DFT results

When the (110) surface of Fr2NaFeCl6 in Fm-3m (7.3 Å film) is calculated with optPBE-vdW, the surface electron affinity χ is 5.5 eV. When Rb6CrF12 in P-1 is calculated with r²SCAN, the zz component of the Cr electric-field-gradient tensor in its principal axis system is -11.5 ×10²¹ V/m², the electric field gradient asymmetry η at the chromium nucleus is 0.10, the Cr quadrupolar coupling constant C_Q (absolute value) is 41.8 MHz and the highest Cr NQR frequency is 20.9 MHz. We ran r²SCAN on VMn₂CoIr₂Ga₂ in No. 115 and found that its zz component of the Ga electric-field-gradient tensor in its principal axis system is 1.21 ×10²¹ V/m², its electric field gradient asymmetry η at the gallium nucleus is 0.87, its Ga quadrupolar coupling constant C_Q (absolute value) is 5.01 MHz and its highest Ga NQR frequency is 2.80 MHz. When InGa₃Al₂N₆ in No. 21 (ε_biax = -3% in the (001) plane) is calculated with r²SCAN, the d_max from N to its first coordination shell is 2.099 Å and the ε_⊥ (normal to the (001) plane) is 3.179 %.